Simulation summary

Compound, Space group, Theory, Remark, Result
amorphous Fe75B10P10Co5, -, r²SCAN, a learned potential made the glass, vibrational entropy (300 K) 3.20 k_B per atom; zero point energy E_ZP 44.2 meV/atom
Fe-Pt-Ag compound FePt2Ag, #166, r²SCAN, -, ΔE_hull 62 meV/atom; energy of cohesion 4.90 eV per atom; DOS at E_F 0.55 per eV per atom; bare linear specific-heat coefficient γ_b 5.20 mJ/(mol K²); density ρ 15.26 g/cm3; heat of formation with spin-orbit effects included -0.154 eV per atom
Pt-Co-In compound PtCo4In, #187, PBEsol+DMFT, -, Sommerfeld constant 90.00 mJ/(mol K²)
K2ReH9 (potassium rhenium hydride), #189, r²SCAN, -, constant-volume heat capacity at 50 K 44 J/(mol K); constant-volume heat capacity at 100 K 72 J/(mol K); constant-volume heat capacity at 200 K 103 J/(mol K); constant-volume heat capacity at 298 K 133 J/(mol K); constant-volume heat capacity at 600 K 202 J/(mol K); constant-volume heat capacity at 1000 K 248 J/(mol K)
MnPtPaO6 (manganese platinum protactinium oxide), #15, r²SCAN, -, constant-volume heat capacity at 50 K 27.9 J/(mol K); constant-volume heat capacity at 100 K 68.4 J/(mol K); constant-volume heat capacity at 200 K 135.9 J/(mol K); constant-volume heat capacity at 298 K 172.8 J/(mol K); constant-volume heat capacity at 600 K 208.8 J/(mol K); constant-volume heat capacity at 1000 K 218.7 J/(mol K)
InAl2P3 (indium aluminum phosphide), #119, PET-OMAD-S (machine-learned potential), -, lowest zone-center optical phonon frequency (negative if imaginary) 77.74 cm^-1; coefficient of linear expansion at room temperature averaged over the three principal axes 3.314 ×10⁻⁶ K⁻¹; Gruneisen gamma at room temperature 0.469; heat capacity at room temperature under constant pressure 128.70 J/(mol K); 298.15 K entropy 152.04 J/(mol K)
CaRuN3, P2/m, r²SCAN, -, ΔE_hull 58 meV/atom; energy of cohesion 4.91 eV per atom; DOS at E_F 0.39 per eV per atom; bare linear specific-heat coefficient γ_b 4.60 mJ/(mol K²); density ρ 4.79 g/cm3
In-Sn-Bi compound In2Sn2Bi3, #65, r²SCAN+rVV10, -, ΔE_hull 100 meV/atom; energy of cohesion 2.76 eV per atom; DOS at E_F 0.59 per eV per atom; bare linear specific-heat coefficient γ_b 9.66 mJ/(mol K²); density ρ 8.77 g/cm3; heat of formation with spin-orbit effects included 0.073 eV per atom